{"compound": "ScSe₂", "space_group": "C2/m", "method": "r²SCAN", "unit cell volume [Å³]": 293.5, "number of formula units Z": 4}
{"compound": "FeC₂N₄H₂", "space_group": "Pnnm", "method": "r2SCAN+rVV10", "cell volume (Z = 2) [Å³]": 186.7, "volume per atom [Å³]": 10.37}